Calculated properties

CeNa4O4 in C2/m / r2SCAN shifted to the HSE06 gap / refractive index (589 nm, 28° from c) 1.75 / refractive index nb at 589 nm 1.83 / RI at 589 nm (vibration direction 60° from a) 1.91
TlRuH2F8 in C2/m / r2SCAN+rVV10 shifted to the HSE06 gap / RI at 589 nm (vibration direction 18° from a) 1.71 / principal refractive index at 589 nm (15° from b) 1.72 / nc(589 nm) 2.00